{"formula": "tetragonal AlN", "sg": "P42/mnm", "case": "N vacancy (V_N)", "xc": "HSE06", "trap level Et − Ev (-/0) [eV]": 4.72, "trap depth Ec − Et (-/0) [eV]": 0.49}
{"formula": "orthorhombic YAg5Se4", "sg": "Immm", "xc": "r2SCAN", "Bader partial charge averaged over Ag sites [e]": 0.33, "Bader partial charge averaged over Y sites [e]": 1.98, "Bader partial charge averaged over Se sites [e]": -0.91}
{"formula": "tetragonal Ca2Cu3ZnGe4", "sg": "P-4m2", "xc": "r2SCAN", "Bader partial charge averaged over Ca sites [e]": 1.41, "Bader partial charge averaged over Cu sites [e]": -0.29, "Bader partial charge averaged over Zn sites [e]": 0.12, "Bader partial charge averaged over Ge sites [e]": -0.52}
{"formula": "monoclinic NiCuAu4", "sg": "C2/m", "xc": "r2SCAN", "absolute value of the nuclear quadrupole coupling constant of copper [MHz]": 10.6, "highest ν_NQR(Cu) [MHz]": 5.48}
{"formula": "monoclinic TiSnS3Se", "sg": "C2/m", "xc": "r2SCAN", "remark": "doubtful: the gap is so narrow that the bands may be crossed or inverted", "calculated direct band gap [eV]": 0.019}
{"formula": "monoclinic Y2Pt6Al", "sg": "C2/m", "case": "-1.5% biaxial strain in the (001) plane", "xc": "r2SCAN", "unit-cell parameter a [Å]": 9.456, "cell length b [Å]": 5.496, "lattice parameter c [Å]": 6.326, "theoretical density [g cm⁻³]": 14.31, "average nearest-neighbor distance [Å]": 2.583, "shortest center-to-vertex distance in the Y coordination polyhedron [Å]": 2.938}
{"formula": "orthorhombic ZrMnB4", "sg": "Pbam", "xc": "r2SCAN", "formation enthalpy [eV per atom]": -0.70}
{"formula": "monoclinic NbV2Pd8", "sg": "C2/m", "xc": "r2SCAN", "Bader partial charge averaged over Nb sites [e]": 1.52, "Bader partial charge averaged over V sites [e]": 1.18, "Bader partial charge averaged over Pd sites [e]": -0.48}